CdCuTl2F6 (space group I4/mmm, No. 139) was studied in r2SCAN, where its calculated band-gap energy equals 1.38 eV.
Within HSE06, Rb2NbI6 (space group C2/m) is found to have a calculated band-gap energy of 1.31 eV.